First-principles data

According to r²SCAN+U, Ba4Cu2Sc2O9 (space group Fmmm) has a density of 5.54 g/cm³ and an energy above competing phases of 6 meV/atom.
According to DFT (r2SCAN), AgAu4In (space group C2/m, #12) has a nearest neighbours (Ag–Au) of 2.92 Å and a nearest neighbours (Au–In) of 2.92 Å.
At the DFT (r2SCAN) level, CaBeF4 (space group I41/amd, #141) shows a mean Bader charge (Ca) of 1.71 e, a mean Bader charge (Be) of 1.78 e and a mean Bader charge (F) of -0.87 e.
According to r²SCAN with spin–orbit coupling, holes in ordered Cd0.5Zn0.5Se (space group Cm, #8) has a highest power factor over relaxation time (with a coefficient of at least 100 microvolt per K, 600 K) of 23 ×10¹⁰ W/(m K² s).
According to r²SCAN+rVV10, CsZnAuS2 (space group Cmme, #67) has a volume of 25.6 Å³ per atom.
At the r²SCAN+rVV10 level, F-43m ZnS(110) on F-43m SiGe(110), fit 2 shows a work of separation of 1.28 J/m² and a shortest distance across of 2.16 Å.
At the DFT (PBEsol) level, NaRa2O6Br (space group Fm-3m) (-0.5% biaxial strain in the (001) plane) shows a lowest optical phonon at the zone centre (negative if imaginary) of 91.22 cm⁻¹.
According to DFT (r2SCAN), Rb2Sr2UO6 (space group C2/m) has a nearest neighbours (U–O) of 2.09 Å, a nearest neighbours (Sr–O) of 2.49 Å and a nearest neighbours (Rb–O) of 2.90 Å.
According to r²SCAN+U, CdFe2AsO4 (space group C2/c, #15) has an electrons per atom (filled shells, Cd 4d) of 9.9, a band centre from the valence band top (filled shells, Cd 4d) of -9.13 eV, an electrons per atom (filled shells, Fe 3d) of 6.2, a band centre from the valence band top (filled shells, Fe 3d) of -4.34 eV, an electrons per atom (filled shells, As 4s) of 1.8 and a band centre from the valence band top (filled shells, As 4s) of -9.63 eV.
According to r²SCAN+rVV10, P-4m2 InGaAs2(100) [zincblende (110)] on Cmce Ba2PdF6(100) has a work of separation of 0.851 J/m², a shortest distance across of 2.20 Å and an interface dipole of 1.13 eV.
At the DFT (r2SCAN) level, Zr2Ni2SnSb (space group I-42d) shows a reflectance (450 nm) of 47 %, a reflectance (550 nm) of 46 %, a reflectance (633 nm) of 45 % and a reflectance (650 nm) of 45 %.
According to r²SCAN+rVV10 with HSE06 band edges, C2/c Y2SiO5(10-1) on P42/mnm ZnF2(110) has a valence offset (film less substrate) of 1.95 eV and a conduction offset (film less substrate) of 2.35 eV.
At the r²SCAN+D3(BJ)-ATM level, CdIn4P4Se (space group R3m, #160) (under +1.2% shear between [1-100] and [11-20]) shows an energy relative to the unstrained cell of 0.396 meV/atom and a shear stress of 0.406 GPa.
According to DFT (r2SCAN), Sc2PtGe (space group P21/m, #11) has a states at the Fermi level per eV per atom of its element (Sc 3d) of 0.14, a states at the Fermi level per eV per atom of its element (Pt 5d) of 0.040, a states at the Fermi level per eV per atom of its element (Ge 4s) of 0.004 and a states at the Fermi level per eV per atom of its element (Ge 4p) of 0.10.
At the r²SCAN+rVV10 level, Pm-3m Sr3BiN (100) deposited on Pa-3 FeS2 (100) shows a work of separation of 0.945 J/m², a shortest distance across of 1.63 Å and an interface dipole of -2.49 eV.
At the DFT (r2SCAN) level, the BaSrCaH2S2(001) surface (space group I4mm, #107) (remark: may be polar) shows a surface energy of 0.53 J/m².